Calculated properties

crystal & functional & remark & result \\
\hline
film of B1 MgO(100) on cubic TiCoSb(100) & r2SCAN+rVV10 & - & work of separation 1.03 J/m²; shortest distance across 1.96 Å; interface dipole -0.869 eV \\
film of α-Co$_{2}$Si(001) on trirutile ZnSb$_{2}$O$_{6}$(100) & r2SCAN+rVV10 & this method failed a lab check: work of separation & work of separation 2.52 J/m² \\
PdSeS bilayer & r2SCAN+rVV10 & this method failed a lab check: work of separation & work of separation 0.407 J/m² \\
P42/mnm MgF2(100) on R-3c AlF3(01-12) & r2SCAN+rVV10 & - & work of separation 1.26 J/m²; shortest distance across 1.85 Å; interface dipole -2.00 eV \\
R-3m Bi(0001) on Fm-3m Co2MnGe(111) & r2SCAN+rVV10 & - & work of separation 2.61 J/m²; shortest distance across 2.58 Å; contact potential 0.259 eV \\
film of columbite-type MgNb$_{2}$O$_{6}$(100) on hexagonal MoSe$_{2}$(0001) & r2SCAN+rVV10 & - & work of separation 0.459 J/m²; shortest distance across 2.69 Å; interface dipole -0.102 eV \\
P42/nmc Zn3P2(100) on R-3 CaSnO3(10-14) & r2SCAN+rVV10 & - & work of separation 1.42 J/m²; shortest distance across 1.88 Å; interface dipole 0.63 eV \\
film of cubic Xe(111) on rhombohedral B(10-11) & r2SCAN+rVV10 & - & work of separation 0.262 J/m²; shortest distance across 2.50 Å; interface dipole -1.26 eV \\
film of NaCl-type NdS(100) on α-W(110), coincidence cell 3 & r2SCAN+rVV10 & - & work of separation 2.01 J/m²; shortest distance across 2.55 Å; contact potential -2.67 eV \\
P6/mmm YSi2(10-10) on Pm-3m ScAl3(100) & r2SCAN+rVV10 & - & work of separation 2.74 J/m²; shortest distance across 2.61 Å; contact potential 0.87 eV \\
Fm-3m Rb2O(111) on P63mc CdS(0001)A & r2SCAN+rVV10 & - & work of separation 0.87 J/m²; shortest distance across 2.15 Å; interface dipole -3.53 eV \\
Fd-3m HfW2(100) on I41/amd YSi2(001) & r2SCAN+rVV10 & - & work of separation 5.09 J/m²; shortest distance across 2.41 Å; contact potential -0.37 eV \\
Fm-3m Co(100) on Fm-3m Pd(100) & r2SCAN+rVV10 & - & work of separation 4.32 J/m²; shortest distance across 2.45 Å; contact potential -0.69 eV \\
Fm-3m YSe(100) on P63/mmc Ti(10-10) & r2SCAN+rVV10 & - & work of separation 2.01 J/m²; shortest distance across 2.58 Å; contact potential -1.20 eV \\
Pm-3m TmTl(110) on Fm-3m CoSi2(110), fit 2 & r2SCAN+rVV10 & - & work of separation 2.68 J/m²; shortest distance across 2.77 Å; contact potential -1.14 eV \\
Pm-3m YB6(111) on P-421c Pd4S(100) & r2SCAN+rVV10 & - & work of separation 3.45 J/m²; shortest distance across 2.16 Å; contact potential -0.751 eV \\
film of scheelite ZrGeO$_{4}$(001) on tetragonal AgYTe$_{2}$(001) & r2SCAN+rVV10 & - & work of separation 0.890 J/m²; shortest distance across 2.29 Å; interface dipole -0.277 eV \\
film of orthorhombic ThS$_{2}$(100) on tetragonal Ga$_{2}$AsP(100) [zincblende (110)] & r2SCAN+rVV10 & - & work of separation 0.90 J/m²; shortest distance across 2.27 Å; interface dipole 0.48 eV \\
rutile-structured TiO$_{2}$(101) with a Pt(111) overlayer & r2SCAN+rVV10 & this method failed a lab check: a work of adhesion's change between two substrates & work of separation 1.06 J/m²; work of adhesion (at most twice the metal's surface energy) 1.06 J/m²; contact angle 120 degrees \\
tetragonal BaSe3(001)/tetragonal Cu2ZnGeS4(001) junction & r2SCAN+rVV10 & - & work of separation 0.411 J/m²; shortest distance across 2.34 Å; interface dipole -0.0143 eV \\
Fm-3m GdSb(100) on Fd-3m SrPd2(100) & r2SCAN+rVV10 & - & work of separation 1.68 J/m²; shortest distance across 2.60 Å; contact potential 0.219 eV \\
film of α-Ta(110) on cubic LaP(100) & r2SCAN+rVV10 & this method failed a lab check: work of separation & work of separation 2.49 J/m² \\
film of tetragonal SrO$_{2}$(001) on rhombohedral Al$_{2}$O$_{3}$(0001), coincidence cell 2 & r2SCAN+rVV10 & - & work of separation 1.05 J/m²; shortest distance across 1.85 Å; interface dipole 0.118 eV \\
film of orthorhombic YCuS$_{2}$(100) on tetragonal CuInS$_{2}$(101) & r2SCAN+rVV10 & - & work of separation 0.888 J/m²; shortest distance across 2.47 Å; interface dipole -0.316 eV \\
film of pyrite-type PtAs$_{2}$(100) on tetragonal SnO(001) & r2SCAN+rVV10 & - & work of separation 0.70 J/m²; shortest distance across 2.57 Å; interface dipole 1.04 eV \\
film of face-centered cubic Ag(111) on monoclinic AlNbO$_{4}$(110) & r2SCAN+rVV10 & this method failed a lab check: work of separation & work of separation 0.74 J/m² \\
film of tetragonal LaOF(001) on tetragonal LaOCl(001) & r2SCAN+rVV10 & - & work of separation 1.30 J/m²; shortest distance across 2.46 Å; interface dipole -0.414 eV \\
film of orthorhombic CuTe(001) on tetragonal ZnGeAs$_{2}$(110) & r2SCAN+rVV10 & this method failed a lab check: work of separation & work of separation 0.28 J/m² \\
film of orthorhombic YFeO$_{3}$(100) on cubic Cu$_{3}$TaS$_{4}$(110) & r2SCAN+rVV10 & - & work of separation 0.986 J/m²; shortest distance across 2.07 Å; interface dipole -0.173 eV \\
film of trigonal MgBr$_{2}$(0001) on tetragonal HgCdTe$_{2}$(001) [zincblende (100)] & r2SCAN+rVV10 & - & work of separation 0.180 J/m²; shortest distance across 3.49 Å; interface dipole -0.192 eV \\
P-6m2 TaN(10-10) on Pc Ag2ZnSiO4(010) & r2SCAN+rVV10 & this method failed a lab check: work of separation & work of separation 1.46 J/m² \\
film of rhombohedral NaLuS$_{2}$(10-14) on tetragonal BaTiO$_{3}$(100) & r2SCAN+rVV10 & - & work of separation 1.67 J/m²; shortest distance across 2.37 Å; interface dipole 0.134 eV \\